Computed values

At the PBE level, ZnCd$_2$SSe$_2$ (#8) shows a unit cell volume of 315.6 Å³, a number of formula units Z of 2 and a volume per atom of 26.30 Å³.